First-principles data

PET-OMat-S (machine-learned potential) gives S1 Se1 Te2 Zn4 [Aem2] a cell volume of 814.8 Å³, a number of formula units Z of 4 and a volume per atom of 25.46 Å³. r²SCAN gives GdCmO3 [P-3m1] a unit cell volume (10 atoms) of 146.1 Å³ and a volume per atom of 14.61 Å³. r2SCAN+D3(BJ)-ATM predicts that InGa3PSb2As [Pmm2] has a unit cell volume of 209.0 Å³, a number of atoms in the cell of 8 and a volume per atom of 26.13 Å³. SevenNet-0 (machine-learned potential) gives O7 Rh1 Sr3 Zr1 [I4mm] a cell volume of 350.7 Å³ and a number of formula units Z of 2.